Computed values

Formula, Symmetry, Method, Result
IrPdPt3, P-1, r2SCAN, unit cell volume (Z = 2) 149.6 Å³
BaInP, P63/mmc, PBEsol, unit cell volume (6 atoms) 171.1 Å³
Li7Ag2, P-31m, PBEsol, cell volume V 153.6 Å³; number of atoms in the cell 9
CaGe, Cmcm, r2SCAN, unit cell volume 394.1 Å³; number of formula units Z 8; volume per atom 24.63 Å³
NaCeP2Se6, P2_1/c, revPBE, volume of the conventional unit cell (Z = 4) 1130 Å³; volume per atom 28.24 Å³
LaCdAsO, P4/nmm, r2SCAN, conventional cell volume 166.4 Å³; number of formula units Z 2; volume per atom 20.80 Å³
FeRh3Ir6, P2_1/m, r2SCAN, unit cell volume 277.4 Å³; number of atoms in the cell 20
MgBePb2As4, I-4, PET-MAD-S 1.6 (machine-learned potential), unit cell volume 419.2 Å³; number of formula units Z 2; volume per atom 26.20 Å³
In4AlP5, Imm2, PBEsol, cell volume V 485.7 Å³; number of formula units Z 2
AlB2-type scandium diboride, -, PBEsol, unit-cell volume (3 atoms) 29.49 Å³; volume per atom 9.829 Å³
ScB2C4, Pmc2_1, PBE, volume of the unit cell 130.3 Å³; number of atoms in the cell 14
Cu3Ag, P6_3/mmc, r2SCAN, unit cell volume (Z = 2) 103.9 Å³
Tb32AgPo31, Pm-3m, r2SCAN+rVV10, unit cell volume 2004 Å³; number of formula units Z 1; volume per atom 31.31 Å³
TiSiTe3, P-1, r2SCAN, unit cell volume (Z = 2) 301.3 Å³
PtNi3Al4, P4/mmm, PET-OMat-S (machine-learned potential), conventional cell volume 101.5 Å³; number of atoms in the cell 8
Na3InO3, P-1, HSE06, cell volume 223.2 Å³; number of formula units Z 2